Simulation summary

| compound | symmetry | functional | result |
|---|---|---|---|
| In1 N3 Si1 Zn1 | Cc, no. 9 | HSE06 | cell volume (Z = 4) 283.8 Å³ |
| intermetallic Ni5Al3 | Cmmm, no. 65 | PBEsol | unit cell volume (16 atoms) 181.0 Å³ |
| LuCuSnS3 (lutetium copper tin sulfide) | P21/m, no. 11 | SG4 | volume of the unit cell 235.8 Å³; number of atoms in the cell 12 |
| intermetallic Ti4TaRu | C2/m, no. 12 | PBEsol | unit cell volume (Z = 2) 189.9 Å³ |
| Pd1 Si3 Ti2 V2 | Pm, no. 6 | PBE | unit cell volume 118.1 Å³; number of formula units Z 1; volume per atom 14.77 Å³ |
| BaSr4Mo5O15 (barium strontium molybdenum oxide) | P4/mmm, no. 123 | r²SCAN+U | unit-cell volume (25 atoms) 326.2 Å³; volume per atom 13.05 Å³ |
| Mo2Ga2C | P63/mmc | r2SCAN | unit cell volume (Z = 2) 144.5 Å³ |
| intermetallic LaNiPdSn2 | P4/nmm, no. 129 | r2SCAN | unit cell volume 216.4 Å³; number of atoms in the cell 10 |